{"formula": "monoclinic GeLa2Zn2", "sg": "C2/m", "xc": "r2SCAN", "Ge-site Vzz [×10²¹ V/m²]": -4.81, "Ge-site field-gradient asymmetry parameter": 0.13, "Ge NQCC (absolute value) [MHz]": 22.8, "highest Ge NQR frequency [MHz]": 3.80}
{"formula": "C22H20F12HgN4P2", "sg": "P-1", "xc": "r²SCAN+rVV10", "P-site Vzz [×10²¹ V/m²]": -0.56, "P-site field-gradient asymmetry parameter": 0.85}
{"formula": "orthorhombic GeLiNdO4", "sg": "Pbcn", "xc": "r2SCAN", "Li-site Vzz [×10²¹ V/m²]": 0.27, "Li-site field-gradient asymmetry parameter": 0.43, "Li NQCC (absolute value) [MHz]": 0.263, "highest Li NQR frequency [MHz]": 0.135, "Ge-site Vzz [×10²¹ V/m²]": -6.37, "Ge-site field-gradient asymmetry parameter": 0.01}
{"formula": "tetragonal AgInLa4", "sg": "P4/mmm", "xc": "r2SCAN", "Ag-site Vzz [×10²¹ V/m²]": -4.50, "Ag-site field-gradient asymmetry parameter": 0.00, "In-site Vzz [×10²¹ V/m²]": -6.37, "In-site field-gradient asymmetry parameter": 0.00, "In NQCC (absolute value) [MHz]": 119, "highest In NQR frequency [MHz]": 19.8}
{"formula": "triclinic Cl8MnSn2Tl", "sg": "P-1", "xc": "r²SCAN+U+rVV10", "Sn-site Vzz [×10²¹ V/m²]": -13.2, "Sn-site field-gradient asymmetry parameter": 0.64}
{"formula": "triclinic BaLa7Mg5Nb3O24", "sg": "P1", "xc": "r2SCAN", "Ba-site Vzz [×10²¹ V/m²]": -8.41, "Ba-site field-gradient asymmetry parameter": 0.67, "Ba NQCC (absolute value) [MHz]": 48.0, "highest Ba NQR frequency [MHz]": 25.7}
{"formula": "rhombohedral PSeTi2", "sg": "R3m", "xc": "r2SCAN", "P-site Vzz [×10²¹ V/m²]": 0.53, "P-site field-gradient asymmetry parameter": 0.00, "Se-site Vzz [×10²¹ V/m²]": 4.42, "Se-site field-gradient asymmetry parameter": 0.00}
{"formula": "orthorhombic Ag2BSe4Sr", "sg": "I222", "xc": "r2SCAN", "B-site Vzz [×10²¹ V/m²]": 0.21, "B-site field-gradient asymmetry parameter": 0.46, "B NQCC (absolute value) [MHz]": 0.206, "highest B NQR frequency [MHz]": 0.107, "Se-site Vzz [×10²¹ V/m²]": -26.1, "Se-site field-gradient asymmetry parameter": 0.18}
{"formula": "triclinic C12H12BF2N3O", "sg": "P-1", "xc": "r²SCAN+rVV10", "B-site Vzz [×10²¹ V/m²]": 0.24, "B-site field-gradient asymmetry parameter": 0.28, "B NQCC (absolute value) [MHz]": 0.237, "highest B NQR frequency [MHz]": 0.120, "O-site Vzz [×10²¹ V/m²]": 12.3, "O-site field-gradient asymmetry parameter": 0.31}
{"formula": "Rb2TmYTe4", "sg": "P2/m", "xc": "r²SCAN+rVV10", "Y-site Vzz [×10²¹ V/m²]": 0.30, "Y-site field-gradient asymmetry parameter": 0.80}
{"formula": "monoclinic Cu2Sc8Zn", "sg": "C2/m", "xc": "r2SCAN", "Cu-site Vzz [×10²¹ V/m²]": -2.62, "Cu-site field-gradient asymmetry parameter": 0.79, "Cu NQCC (absolute value) [MHz]": 13.9, "highest Cu NQR frequency [MHz]": 7.65, "Zn-site Vzz [×10²¹ V/m²]": 0.38, "Zn-site field-gradient asymmetry parameter": 0.16}
{"formula": "trigonal CGa2NZr4", "sg": "P-3m1", "xc": "r2SCAN", "Ga-site Vzz [×10²¹ V/m²]": -16.7, "Ga-site field-gradient asymmetry parameter": 0.00, "Ga NQCC (absolute value) [MHz]": 68.9, "highest Ga NQR frequency [MHz]": 34.5, "C-site Vzz [×10²¹ V/m²]": 0.22, "C-site field-gradient asymmetry parameter": 0.00}
{"formula": "YCuAl3", "sg": "I4mm", "xc": "r2SCAN", "Y-site Vzz [×10²¹ V/m²]": 4.19, "Y-site field-gradient asymmetry parameter": 0.00, "Cu-site Vzz [×10²¹ V/m²]": 0.62, "Cu-site field-gradient asymmetry parameter": 0.00, "Cu NQCC (absolute value) [MHz]": 3.29, "highest Cu NQR frequency [MHz]": 1.65}
{"formula": "kyawthuite (bismuth antimonate)", "xc": "r2SCAN", "Bi-site Vzz [×10²¹ V/m²]": -48.5, "Bi-site field-gradient asymmetry parameter": 0.09, "Bi NQCC (absolute value) [MHz]": 495, "highest Bi NQR frequency [MHz]": 82.5, "Sb-site Vzz [×10²¹ V/m²]": -3.88, "Sb-site field-gradient asymmetry parameter": 0.34}
{"formula": "hexagonal Bi2CrHf3Zr3", "sg": "P-62m", "xc": "r2SCAN", "Hf-site Vzz [×10²¹ V/m²]": -6.31, "Hf-site field-gradient asymmetry parameter": 0.46, "Hf NQCC (absolute value) [MHz]": 514, "highest Hf NQR frequency [MHz]": 108, "Zr-site Vzz [×10²¹ V/m²]": -7.49, "Zr-site field-gradient asymmetry parameter": 0.65}
{"formula": "trigonal AgBr6LiNp", "sg": "P-31c", "xc": "r²SCAN+U", "Br-site Vzz [×10²¹ V/m²]": 13.7, "Br-site field-gradient asymmetry parameter": 0.91, "Br NQCC (absolute value) [MHz]": 102, "highest Br NQR frequency [MHz]": 57.6}
{"formula": "rhombohedral Fe3MnTi2", "sg": "R-3m", "xc": "r2SCAN", "Ti-site Vzz [×10²¹ V/m²]": 0.73, "Ti-site field-gradient asymmetry parameter": 0.00, "Ti NQCC (absolute value) [MHz]": 4.38, "highest Ti NQR frequency [MHz]": 0.938, "Mn-site Vzz [×10²¹ V/m²]": -5.82, "Mn-site field-gradient asymmetry parameter": 0.00}
{"formula": "orthorhombic F8Hg2KY", "sg": "Pmmm", "xc": "r2SCAN", "K-site Vzz [×10²¹ V/m²]": 1.93, "K-site field-gradient asymmetry parameter": 0.57, "K NQCC (absolute value) [MHz]": 2.81, "highest K NQR frequency [MHz]": 1.48, "Y-site Vzz [×10²¹ V/m²]": 5.52, "Y-site field-gradient asymmetry parameter": 0.21}
{"formula": "tetragonal BrCl4In5", "sg": "I4/m", "xc": "r²SCAN+rVV10", "Br-site Vzz [×10²¹ V/m²]": -2.38, "Br-site field-gradient asymmetry parameter": 0.00, "Br NQCC (absolute value) [MHz]": 17.8, "highest Br NQR frequency [MHz]": 8.89, "Cl-site Vzz [×10²¹ V/m²]": -2.19, "Cl-site field-gradient asymmetry parameter": 0.87}
{"formula": "cubic CaCu3O4", "sg": "Pm-3n", "xc": "r2SCAN", "Ca-site Vzz [×10²¹ V/m²]": 0.25, "Ca-site field-gradient asymmetry parameter": 0.53, "Ca NQCC (absolute value) [MHz]": 0.244, "highest Ca NQR frequency [MHz]": 0.051, "Cu-site Vzz [×10²¹ V/m²]": -1.28, "Cu-site field-gradient asymmetry parameter": 0.73}
{"formula": "monoclinic BrCClN2Sr2", "sg": "Cm", "xc": "r2SCAN", "C-site Vzz [×10²¹ V/m²]": -4.22, "C-site field-gradient asymmetry parameter": 0.04, "Br-site Vzz [×10²¹ V/m²]": 1.73, "Br-site field-gradient asymmetry parameter": 0.20, "Br NQCC (absolute value) [MHz]": 12.9, "highest Br NQR frequency [MHz]": 6.51}
{"formula": "C8H14Cl5InN6O3", "sg": "P-1", "xc": "r²SCAN+rVV10", "In-site Vzz [×10²¹ V/m²]": 5.22, "In-site field-gradient asymmetry parameter": 0.26, "In NQCC (absolute value) [MHz]": 97.4, "highest In NQR frequency [MHz]": 16.2}
{"formula": "tetragonal Ge3Ni12Sn", "sg": "P4/mmm", "xc": "r2SCAN", "Sn-site Vzz [×10²¹ V/m²]": 2.13, "Sn-site field-gradient asymmetry parameter": 0.00}
{"formula": "Sc4MgRu3", "sg": "P4/mmm", "xc": "r2SCAN", "Sc-site Vzz [×10²¹ V/m²]": -1.70, "Sc-site field-gradient asymmetry parameter": 0.74, "Sc NQCC (absolute value) [MHz]": 9.04, "highest Sc NQR frequency [MHz]": 1.83, "Mg-site Vzz [×10²¹ V/m²]": 0.06, "Mg-site field-gradient asymmetry parameter": 0.00}
{"formula": "AgPaI6", "sg": "C2/m", "xc": "r²SCAN+rVV10", "Ag-site Vzz [×10²¹ V/m²]": 6.08, "Ag-site field-gradient asymmetry parameter": 0.02, "Pa-site Vzz [×10²¹ V/m²]": 7.43, "Pa-site field-gradient asymmetry parameter": 0.28}
{"formula": "tetragonal Al2BaTe4", "sg": "P4/nbm", "xc": "r²SCAN+rVV10", "Ba-site Vzz [×10²¹ V/m²]": 4.12, "Ba-site field-gradient asymmetry parameter": 0.00, "Ba NQCC (absolute value) [MHz]": 23.5, "highest Ba NQR frequency [MHz]": 11.8, "Te-site Vzz [×10²¹ V/m²]": -25.0, "Te-site field-gradient asymmetry parameter": 0.41}
{"formula": "triclinic O8STi3", "sg": "P1", "xc": "r²SCAN+U", "S-site Vzz [×10²¹ V/m²]": -21.8, "S-site field-gradient asymmetry parameter": 0.13, "S NQCC (absolute value) [MHz]": 36.5, "highest S NQR frequency [MHz]": 18.3}
{"formula": "tetragonal GaInTe4Tl2", "sg": "I-42m", "xc": "r²SCAN+rVV10", "Tl-site Vzz [×10²¹ V/m²]": -4.30, "Tl-site field-gradient asymmetry parameter": 0.28, "In-site Vzz [×10²¹ V/m²]": -2.68, "In-site field-gradient asymmetry parameter": 0.00, "In NQCC (absolute value) [MHz]": 50.0, "highest In NQR frequency [MHz]": 8.34}
{"formula": "BaRh(BO3)2", "sg": "R-3", "xc": "r2SCAN", "Ba-site Vzz [×10²¹ V/m²]": -12.2, "Ba-site field-gradient asymmetry parameter": 0.27, "Ba NQCC (absolute value) [MHz]": 69.4, "highest Ba NQR frequency [MHz]": 35.1, "Rh-site Vzz [×10²¹ V/m²]": -18.7, "Rh-site field-gradient asymmetry parameter": 0.29}
{"formula": "monoclinic Cd3Cl2O6Te2", "sg": "C2/m", "xc": "r²SCAN+rVV10", "Te-site Vzz [×10²¹ V/m²]": -42.2, "Te-site field-gradient asymmetry parameter": 0.26, "Cl-site Vzz [×10²¹ V/m²]": -5.13, "Cl-site field-gradient asymmetry parameter": 0.36, "Cl NQCC (absolute value) [MHz]": 10.1, "highest Cl NQR frequency [MHz]": 5.17}
{"formula": "PbInBr2Cl", "sg": "Cmcm", "xc": "r²SCAN+rVV10", "Pb-site Vzz [×10²¹ V/m²]": 8.70, "Pb-site field-gradient asymmetry parameter": 0.38, "In-site Vzz [×10²¹ V/m²]": 0.63, "In-site field-gradient asymmetry parameter": 0.60, "In NQCC (absolute value) [MHz]": 11.8, "highest In NQR frequency [MHz]": 1.91}
{"formula": "tetragonal As4Ca2Pt3Rh", "sg": "P-4m2", "xc": "r2SCAN", "Ca-site Vzz [×10²¹ V/m²]": 0.41, "Ca-site field-gradient asymmetry parameter": 0.06, "Ca NQCC (absolute value) [MHz]": 0.401, "highest Ca NQR frequency [MHz]": 0.086, "Rh-site Vzz [×10²¹ V/m²]": -0.57, "Rh-site field-gradient asymmetry parameter": 0.00}